Q: What does r²SCAN+U shifted to the HSE06 gap give for monoclinic sodium cobalt carbonophosphate (space group P21)?
A: The refractive index n (λ → ∞) is 1.59, the optical dielectric constant is 2.53, the index of refraction n for 589 nm light is 1.60, the birefringence in the long-wavelength limit is 0.073, the birefringence at 589 nm is 0.077 and the Abbe coefficient is 60.

Task: estimate the r²SCAN+U result for orthorhombic CoIrO4 (space group Cmmm).
Answer: formation energy from the elements -1.04 eV atom⁻¹

Task: estimate the r²SCAN+rVV10+SOC result for orthorhombic YGeBi (space group Cmcm) (remark: doubtful: it includes the strain energy of another functional's geometry).
Answer: formation energy from the elements -0.68 eV atom⁻¹

Q: What does r2SCAN give for tetragonal Hf2IrPtCu2Al2 (space group P4mm)?
A: The volumetric mass density is 12.29 g cm⁻³ and the mean nearest-neighbour (NN) spacing is 2.608 Å.